First-principles data

DFT (r2SCAN) gives Zr3BP (space group Cmcm, no. 63) a DOS at the Fermi level of 0.63 per eV per atom.
r2SCAN+rVV10 gives Ag4Br3Cl2 (space group C2/c, no. 15) a DOS at the Fermi level of 0.78 per eV per atom.
DFT (r2SCAN) gives NiZn3 (space group I4/mmm, no. 139) a DOS at the Fermi level of 0.34 per eV per atom.
DFT (r2SCAN) gives V3FeCo4 (space group Amm2, no. 38) a DOS at the Fermi level of 0.58 per eV per atom.
DFT (r2SCAN) predicts that Sr2ZrIrO6 (space group P21/c) has a DOS at the Fermi level of 0.36 per eV per atom.
DFT (r2SCAN) gives SmFe2Ge2 (space group I4/mmm, no. 139) a DOS at the Fermi level of 0.36 per eV per atom.
DFT (r2SCAN) predicts that YNiP (space group P-6m2, no. 187) has a DOS at the Fermi level of 0.46 per eV per atom.
DFT (r2SCAN) predicts that Y6AuP2Se3 (space group C2/m, no. 12) has a DOS at the Fermi level of 0.49 per eV per atom.
DFT (r2SCAN) gives ScRuAl (space group Imma, no. 74) a DOS at the Fermi level of 0.50 per eV per atom.
r2SCAN+rVV10 predicts that Y3Ag3SnSe8 (space group R-3m, no. 166) has a DOS at the Fermi level of 0.048 per eV per atom.
DFT (r2SCAN) predicts that YPt5Ge (space group P4/mmm, no. 123) has a DOS at the Fermi level of 0.23 per eV per atom.
DFT (r2SCAN) predicts that Nb14SnSb (space group Cmmm, no. 65) has a DOS at the Fermi level of 0.86 per eV per atom.
DFT (r2SCAN) predicts that Y2Cr4Si3C3 (space group C2/c, no. 15) has a DOS at the Fermi level of 0.20 per eV per atom.
r2SCAN+rVV10 gives BaSr5Bi4 (space group C2/m, no. 12) a DOS at the Fermi level of 0.030 per eV per atom.
r2SCAN+rVV10 gives CsPuVS4 (space group P2_1/m, no. 11) a DOS at the Fermi level of 0.32 per eV per atom.
DFT (r2SCAN) gives HfIrAl5 (space group P4/mmm) a DOS at the Fermi level of 0.32 per eV per atom.